Computed values

CaCuZn6 (P4/mmm) by DFT-r2SCAN => R at λ = 450 nm 77 %, R at λ = 550 nm 82 %, R at λ = 633 nm 85 %, R at λ = 650 nm 86 %